Calculated properties

According to r2SCAN, SrPa2O6 (P63/mcm) has a cell volume (Z = 2) of 318.2 Å³.
At the PBEsol level, ordered BaSb₁.₅As₀.₅Bi (P1) shows a cell volume (8 atoms) of 270.2 Å³.
According to revPBE, BLiO₃Sr (P2₁/c) has a cell volume (24 atoms) of 301.4 Å³.
According to r2SCAN, iseite (Mn₂Mo₃O₈) has a cell volume (26 atoms) of 296.1 Å³.
According to PBEsol, O₆Ra₂SeZn (Fm3̄m) has a cell volume of 528.3 Å³ and a number of atoms in the cell of 40.
According to SevenNet-l3i5 (machine-learned potential), Br₂F₄Rb₂S (I4/mmm) has a cell volume (18 atoms) of 477.5 Å³.
At the r2SCAN level, CNTaW (Pmm2) shows a cell volume of 42.44 Å³, a number of atoms in the cell of 4 and a volume per atom of 10.61 Å³.
At the r2SCAN level, Fe₃GeTa₂ (R3̄m) shows a cell volume (hexagonal axes) of 246.2 Å³ and a number of formula units Z of 3.